Simulation summary

LaPdAl$_{4}$ (Cmcm) / r²SCAN / 44 component of the elastic stiffness tensor in Voigt notation 49.2 GPa / 55 component of the elastic stiffness tensor in Voigt notation 71.4 GPa / 66 component of the elastic stiffness tensor in Voigt notation 53.3 GPa
monoclinic ScAl$_{3}$N$_{4}$(010) [wurtzite (11-20)] grown on orthorhombic NdRhO$_{3}$(011) / r2SCAN+rVV10 with HSE06 band edges (remark: 4f levels left out) / valence band offset ΔE$_{v}$ (positive if lower in NdRhO$_{3}$) -0.865 eV / conduction band offset ΔE$_{c}$ (positive if lower in NdRhO$_{3}$) 1.91 eV
Mg2MnTi3S8 (R-3m) / r²SCAN / shear modulus of elasticity 27.2 GPa / Young's modulus 73.2 GPa / negative ratio of transverse to axial strain 0.35 / ρ 3.00 g/cm3 / hydrostatic bulk modulus 79.8 GPa / A^U 1.1
ScAgGa$_{2}$ (P4/mmm) / r²SCAN / formation energy from the elements -0.40 eV per atom
Ba$_{3}$S$_{4}$I$_{2}$ (C2/c) / r2SCAN+rVV10 / incompressibility 34 GPa
brannerite-type CdV2O6 (C2/m) / Meep, on r2SCAN+U with the gap of HSE06 / wire-grid PER at 193 nm 43.5 dB / 193 nm transmittance as a wire-grid polarizer 29 %
YNiGa (Pnma) / r²SCAN / unscreened plasma energy of the conduction electrons 3.49 eV / lowest bare plasma energy over all polarisations 2.86 eV / energy of the lowest plasmon mode 14.06 eV / −ε$_{1}$/ε$_{2}$ at 633 nm 0.18 / α$_{s}$ (opaque sample) 41 % / daylight transmittance of a 10 nm film 30 %
CuAu-I ordered In$_{0.5}$Ga$_{0.5}$As (P$\bar{4}$m2) / r2SCAN+rVV10 / incompressibility 66 GPa
Ti2GeSi (P21/m) / r²SCAN / median phonon energy weighted by contribution to the resistivity at 77 K 20 meV
InSn$_{2}$Te$_{4}$ (I$\bar{4}$2d) / r2SCAN+rVV10 / calculated bandgap 0.00 eV
VCo$_{5}$ (Cmmm) / r²SCAN / plasma frequency ω$_{p}$ 4.61 eV / rms band velocity at the Fermi level 3.48 ×10⁵ m/s / resistivity–mean free path product (ρλ) 8.95 ×10⁻¹⁶ Ω m² / ω$_{p}$,min 4.20 eV / largest principal plasma frequency 5.00 eV / best-axis ρλ 7.76 ×10⁻¹⁶ Ω m²
LaIrPtGa$_{2}$ (P4/nmm) / r²SCAN / shear modulus of elasticity 39.8 GPa / Young's modulus 109 GPa / negative ratio of transverse to axial strain 0.37 / ρ 11.5 g/cm3 / hydrostatic bulk modulus 136 GPa / A^U 0.03
La$_{3}$NiAu$_{3}$ (Imm2) / r²SCAN / 11 component of the elastic stiffness tensor in Voigt notation 92.9 GPa / 12 component of the elastic stiffness tensor in Voigt notation 59.9 GPa / 13 component of the elastic stiffness tensor in Voigt notation 50.2 GPa / 22 component of the elastic stiffness tensor in Voigt notation 106 GPa / 23 component of the elastic stiffness tensor in Voigt notation 69.8 GPa / 33 component of the elastic stiffness tensor in Voigt notation 96.3 GPa
KRhHF$_{6}$ (P1) / r²SCAN / principal component of the electric field gradient at the hydrogen site 1.03 ×10²¹ V/m² / H-site field-gradient asymmetry parameter 0.11 / absolute value of the nuclear quadrupole coupling constant of hydrogen 0.071 MHz / position of the highest-frequency peak in the hydrogen NQR spectrum 0.055 MHz
BiS$_{2}$ (C2/m), scheme: MBD-FI, parts: layers / HSE06+TS (on r2SCAN+D4's structures) / HSE06+TS exfoliation energy 24.1 meV Å⁻²
6H-perovskite Ba$_{3}$MgRu$_{2}$O$_{9}$ / r²SCAN / pressure derivative of the highest mode frequency 6.8 cm-1/GPa / mode gamma of the highest-energy phonon 1.04 / minimum phonon Gruneisen parameter with a low-frequency cutoff of 50 cm-1 -0.42 / modulus of volume elasticity 118 GPa
MgAl$_{3}$ (Pm$\bar{3}$m) / r²SCAN / formation energy from the elements 0.01 eV per atom
InBi (P$\bar{6}$m2) / r²SCAN / calculated bandgap 0.00 eV
HfMoS$_{3}$Te (P3m1) / HSE06+D3(BJ) / average volume per atom 19.7 Å3/atom
ordered zinc-blende Si$_{0.5}$Ge$_{0.5}$, diffusion of interstitial Pt, net charge 0 / RPA+ on HSE06's orbitals / three-dimensional diffusion barrier 0.52 eV
ZnS$_{2}$O$_{7}$ (P$\bar{1}$), temperature: 300 K / r²SCAN / isochoric heat capacity Cv 2.01 MJ/(m³ K)
SrAgScSe$_{3}$ (P2$_{1}$/m) / r²SCAN / shear modulus of elasticity 25.1 GPa / Young's modulus 64.6 GPa / negative ratio of transverse to axial strain 0.29 / ρ 5.40 g/cm3 / hydrostatic bulk modulus 48.5 GPa / A^U 1.2
Ti$_{2}$PdPt$_{2}$ (P4/mbm) / r²SCAN / unscreened plasma energy of the conduction electrons 2.93 eV / lowest bare plasma energy over all polarisations 2.44 eV / energy of the lowest plasmon mode 10.97 eV / α$_{s}$ (opaque sample) 43 % / daylight transmittance of a 10 nm film 21 % / hyperbolic bandwidth 0.00 eV
ordered Hg$_{0.5}$Zn$_{0.5}$S (R3m) / r2SCAN+rVV10 / lattice thermal conductivity along the most conductive direction at 300 K (BTE, r2SCAN) 1.83 W/mK